compound & symmetry & case & functional & remark & result \\
\hline
TlInS2 & R-3m & - & r2SCAN meta-GGA & - & bulk modulus 54 GPa \\
Ta2Ge & I4/mcm & (101) facet & r2SCAN meta-GGA & - & surface energy 2.20 J/m2 \\
BSbO4 & F-43m & - & MACE-MPA-0 (machine-learned potential) & without LO-TO splitting & highest zone-center phonon frequency 1084 cm-1 \\
Hg3SeS2 & Cmc21 & electrons & r2SCAN + SOC & The undoped crystal's own electrons and holes change the coefficient by 10 μV/K or more up to 10¹⁸ per cm³ at 300 K, up to 10¹⁹ at 600 K and up to 10¹⁹ at 900 K, and the second set's often at heavier doping and lower temperature too. Those values hang on the gap, and on giving electrons and holes the same relaxation time. r2SCAN can close a real gap. HSE06 gives these bands a gap of 0.23 eV & highest power factor over relaxation time (300 K) 0.59 ×10¹⁰ W/(m K² s); highest power factor over relaxation time (600 K) 2.1 ×10¹⁰ W/(m K² s); highest power factor over relaxation time (900 K) 4.3 ×10¹⁰ W/(m K² s) \\
Na2SrThF8 & I-4m2 & - & r2SCAN meta-GGA & - & energy above hull 9 meV/atom; cohesive energy 5.34 eV/atom; density 4.85 g/cm³; formation energy with spin-orbit coupling -3.929 eV/atom \\
Ca2ZnMnO5 & Cmc21 & - & HSE06 hybrid DFT & - & theoretical least direct gap 2.71 eV \\
Ba2Pd2Al & R-3m & - & r2SCAN+rVV10 & - & interband ε2 (0.5 eV) 60; interband ε2 (0.75 eV) 33; interband ε2 (1 eV) 19; interband ε2 (1.25 eV) 16; interband ε2 (1.5 eV) 12; interband ε2 (2 eV) 6.8 \\
YNbSi & P4/nmm & - & r2SCAN meta-GGA & - & mean Bader charge (Y) 1.51 e; mean Bader charge (Nb) 0.45 e; mean Bader charge (Si) -1.96 e \\
La2ZnRhO6 & P21/c & - & r2SCAN shifted to the HSE06 gap & - & refractive index at 589 nm (along b) 0.64; refractive index at 589 nm (at 61° from c) 1.38; refractive index at 589 nm (at 26° from a) 1.71 \\
ScAl4Sb5 & I-4 & - & HSE06 hybrid DFT & - & lowest optical phonon at the zone centre (negative if imaginary) 67.22 cm⁻¹ \\
HfTaCN & P-3m1 & - & r2SCAN meta-GGA & - & bulk modulus 289 GPa \\
BaAlSn3 & I4mm & - & r2SCAN meta-GGA & - & volume 29.7 Å³/atom \\